DFT results

Within PBEsol, Ir4CoAl3 (P3m1) is found to have a unit cell volume (8 atoms) of 108.3 Å³. LuSc3H4O4Se4 (Cm) was studied in HSE06, where its unit cell volume equals 472.9 Å³ and its number of formula units Z equals 2. spinel ZnCr2Se4 was studied in SevenNet-0 (machine-learned potential), where its unit cell volume equals 1194 Å³ and its number of atoms in the cell equals 56. CaAlC2 (R-3m) was studied in r2SCAN, where its unit cell volume (hexagonal axes) equals 337.4 Å³ and its number of formula units Z equals 6. Within PET-OMat-S (machine-learned potential), Ni2ZnTi (Fm-3m) is found to have a unit cell volume of 201.9 Å³, a number of atoms in the cell of 16 and a volume per atom of 12.62 Å³. RbCoSeCl6 (P1) was studied in r2SCAN+U+rVV10, where its unit cell volume (Z = 1) equals 252.7 Å³. TaGaSi (P3212) was studied in PET-OMat-S (machine-learned potential), where its unit cell volume equals 141.6 Å³ and its number of atoms in the cell equals 9. ordered Rb0.6Na0.4Br (I4/mmm) was studied in r2SCAN, where its unit cell volume (20 atoms) equals 726.2 Å³. Ru3Si (Fm-3m) was studied in LAK, where its unit cell volume (Z = 4) equals 227.7 Å³ and its volume per atom equals 14.23 Å³. Within PET-OMat-S (machine-learned potential), Cu5Rh7 (P3m1) is found to have a unit cell volume of 160.2 Å³, a number of atoms in the cell of 12 and a volume per atom of 13.35 Å³. HfTiO4 (Pc) was studied in PBE, where its unit cell volume equals 132.2 Å³ and its number of atoms in the cell equals 12. Ti2Si3C5 (R3m) was studied in PET-OMat-S (machine-learned potential), where its unit cell volume (hexagonal axes, Z = 3) equals 347.8 Å³. Within r2SCAN+rVV10, Tl4Pm3HoS8 (R-3m) is found to have a unit cell volume (hexagonal axes) of 1284 Å³, a number of formula units Z of 3 and a volume per atom of 26.76 Å³. Within r2SCAN, alpha-NaAsF6 is found to have a unit cell volume (hexagonal axes) of 325.9 Å³ and a number of formula units Z of 3. Ba2PbSnO6 (P4/mmm) was studied in PBE, where its unit cell volume equals 154.9 Å³ and its number of formula units Z equals 1. ordered Hf0.5Zr0.5O2 (I41/a) was studied in MACE-MPA-0 (machine-learned potential), where its unit cell volume equals 277.0 Å³ and its number of atoms in the cell equals 24. Within r2SCANh, CaBiTaO5 (P21) is found to have a unit cell volume (Z = 4) of 443.8 Å³. Within LAK, hexagonal Sc3In (P63/mmc) is found to have a unit cell volume (8 atoms) of 192.9 Å³. Mg2Sc6O (Fm-3m) was studied in PET-OMat-S (machine-learned potential), where its unit cell volume (36 atoms) equals 757.2 Å³. Sc2GaN3 (P4/mmm) was studied in PET-MAD-S 1.6 (machine-learned potential), where its unit cell volume equals 129.2 Å³ and its number of atoms in the cell equals 12. Within r2SCAN, FeV2S4 (C2/m) is found to have a unit cell volume of 233.0 Å³ and a number of formula units Z of 2. Within EAM (force field), TiTaCu6 (Pmm2) (remark: doubtful: it relaxed to a cell whose proportions differ from the given one's by over 8%) is found to have a unit cell volume of 103.1 Å³, a number of atoms in the cell of 8 and a volume per atom of 12.88 Å³. PtSe (R-3m) was studied in r2SCAN+rVV10, where its unit cell volume (hexagonal axes, 12 atoms) equals 235.8 Å³ and its volume per atom equals 19.65 Å³. Within r2SCAN, Pb2Hg3SeTe4 (Immm) is found to have a unit cell volume (20 atoms) of 599.5 Å³. Within r2SCAN, PbCuSbTe3 (P21/m) is found to have a unit cell volume (12 atoms) of 366.5 Å³. Sr2GeO3 (P21/c) was studied in r2SCAN, where its unit cell volume equals 394.3 Å³ and its number of formula units Z equals 4. B2 LuZn (Pm-3m) was studied in LDA+SOC, where its unit cell volume (Z = 1) equals 38.75 Å³. Within r2SCAN, perovskite TlCrO3 is found to have a unit cell volume of 221.0 Å³ and a number of atoms in the cell of 20. NiRuCu2 (I4/mmm) was studied in MACE-MPA-0 (machine-learned potential), where its unit cell volume (8 atoms) equals 98.56 Å³. Within r2SCAN, U7N12 (R-3) is found to have a unit cell volume (hexagonal axes) of 798.0 Å³ and a number of formula units Z of 3. CuI (Fm-3m) was studied in r2SCAN+rVV10, where its unit cell volume equals 182.1 Å³ and its number of formula units Z equals 4. InGa5Al2P8 (I-4) was studied in PBE, where its unit cell volume (32 atoms) equals 699.6 Å³ and its volume per atom equals 21.86 Å³.